Simulation summary

1. orthorhombic MoO12Te3 (Pmmm): DFT-r2SCAN volume of the unit cell 212.8 Å³, number of atoms in the cell 16
2. rhombohedral KS2Sb (R-3m): DFT-PBE volume of the unit cell (hexagonal axes) 319.4 Å³, number of formula units Z 3
3. rhombohedral Li6PbSc (R-3m): DFT-PBE volume of the unit cell (hexagonal axes) 474.6 Å³, number of atoms in the cell 24, volume per atom 19.78 Å³
4. monoclinic GaN2P (Cc): DFT-HSE06 volume of the unit cell (Z = 4) 200.2 Å³
5. trigonal InO6SbZr (P-31c): r²SCAN+rVV10 volume of the unit cell 218.9 Å³, number of formula units Z 2
6. trigonal In2MgS4 (P3m1): DFT-r2SCAN volume of the unit cell (14 atoms) 340.1 Å³
7. tetragonal B2C2Y (I4/mcm): r²SCAN+D3(BJ) volume of the unit cell 202.2 Å³, number of formula units Z 4
8. monoclinic FO3SeTb (P2_1/m): DFT-HSE06 volume of the unit cell (Z = 2) 204.4 Å³
9. hexagonal CdP2 (P6_3/mmc): DFT (LDA) (remark: doubtful: it relaxed to a cell whose proportions differ from the given one's by over 8%) volume of the unit cell 116.8 Å³, number of atoms in the cell 6, volume per atom 19.46 Å³
10. Ta3W2B12 (Immm): DFT-r2SCAN volume of the unit cell (34 atoms) 311.4 Å³
11. trigonal Hg3SSeTe (P3m1): SevenNet-0 (machine-learned potential) volume of the unit cell 189.2 Å³, number of atoms in the cell 6
12. tetragonal CeNiSi (I4_1md): DFT-r2SCAN volume of the unit cell (12 atoms) 226.4 Å³